Calculated properties

DFT-r2SCAN predicts that Zr5CN4 [R-3m] has a ρ$_{a}$(300 K) of 17 μΩ-cm and a resistivity parallel to c at room temperature of 19 μΩ-cm.